{"compound": "HoCoSi", "space_group": "Pnma", "method": "r2SCAN", "remark": "The state that began with all its spins parallel has moments of quite other sizes, and lies 29 meV per spin above this order in r2SCAN, which is far less than in the model. So its spins don't follow the model, and none of these values can be relied on", "antiferromagnetic ordering temperature in the absence of 4f moments [K]": 222, "mean-field ordering temperature excluding 4f moments [K]": 301, "Weiss temperature neglecting the 4f magnetic moments [K]": -214, "energy width of the spin-wave spectrum [meV]": 358, "maximum magnon velocity [km s⁻¹]": 87}